KZn4Sb3O12 in R3 by r2SCAN → nearest-neighbour bond length d(Sb–O) 1.94 Å, nearest-neighbour bond length d(Zn–O) 1.94 Å, nearest-neighbour bond length d(K–O) 2.71 Å
GaCuZr in P-6m2 by r2SCAN → nearest-neighbour bond length d(Cu–Ga) 2.44 Å, nearest-neighbour bond length d(Zr–Cu) 2.76 Å, nearest-neighbour bond length d(Zr–Ga) 2.84 Å
Rh2FeV3 in Cmmm by r2SCAN → nearest-neighbour bond length d(V–Fe) 2.57 Å, nearest-neighbour bond length d(V–Rh) 2.61 Å
PdCsI2Br6 in C2 by r2SCAN+rVV10 → nearest-neighbour bond length d(Pd–Br) 2.45 Å, nearest-neighbour bond length d(I–Br) 2.64 Å, nearest-neighbour bond length d(Cs–Br) 3.59 Å